Calculated properties

Formula, Symmetry, Case, Functional, Result
CoRu3Nb2, "R-3m, rhombohedral", using the Nb2Fe3Co cell parameters, r²SCAN, mean distance to the nearest neighbour 2.558 Å; mean distance from the Ru site to its 6 nearest neighbours 2.438 Å
Zn2Au6Pd, "C2/m, monoclinic", -, r²SCAN, volume 16.5 Å³/atom